* amorphous Al–Si–O–N (18.6 at.% Al, 18.6 at.% Si, 57.7 at.% O and 5 at.% N): r2SCAN+rVV10 (remark: a learned potential made the glass) ion-clamped dielectric constant 2.60, ε$_s$ 6.40
* amorphous Zn–In–Al–O (23.7 at.% Zn, 15.2 at.% In, 5.8 at.% Al and 55.3 at.% O): r2SCAN+rVV10 (remark: a learned potential made the glass) ion-clamped dielectric constant 4.13, ε$_s$ 14.3
* amorphous GeTeSe (atomic ratio Ge:Te:Se = 33:35:32): r2SCAN+rVV10 (remark: a learned potential made the glass) ion-clamped dielectric constant 10.7, ε$_s$ 16.6
* amorphous Al–Mg–O–N (32.5 at.% Al, 10.8 at.% Mg, 51 at.% O and 5.7 at.% N): r2SCAN+rVV10 (remark: a learned potential made the glass) ion-clamped dielectric constant 2.96, ε$_s$ 9.77